Computed values

[r²SCAN] tetragonal AlInCu2Pd2Ti2 in P-4m2: average interband ε₂ between 800 and 2500 nm = 32
[r²SCAN] hexagonal Hg3Tm in P63/mmc: cell volume per atom = 22.7 Å^3/atom
[r2SCAN+D3(BJ)] Mg2ScZn9 in C2/m: D(E) averaged from about 0.4 eV below to about 0.4 eV above E_F = 0.312 states/eV per atom
[r2SCAN+rVV10] monoclinic AlAg3Se3 in P21/c: VB1–VB2 splitting = 0.00 eV